- KBa$_2$PuO$_6$ [P2$_1$/c]: r2SCAN meta-GGA mean electron mass 39.00 m_e
- CdSnZn$_2$Te$_4$ [I-4]: r2SCAN meta-GGA mean electron mass 0.23 m_e
- SrIn$_2$Se$_4$ [I422]: DFT (PBEsol) mean electron mass 0.20 m_e
- ZnBeSi$_2$As$_4$ [I-4]: PBEsol+D3 (remark: doubtful) mean electron mass 0.30 m_e
- VF4 [C2/m]: r2SCAN+U+rVV10 mean electron mass 24.00 m_e
- Cd$_3$PCl$_3$ [Pnma]: r2SCAN+rVV10 mean electron mass 0.26 m_e
- ordered Mg$_{0.5}$Cd$_{0.5}$Te$_{0.25}$S$_{0.75}$ [Cm]: r2SCAN+D3(BJ) mean electron mass 0.21 m_e
- chalcopyrite Ga$_{0.5}$Al$_{0.5}$N: r2SCAN meta-GGA mean electron mass 0.27 m_e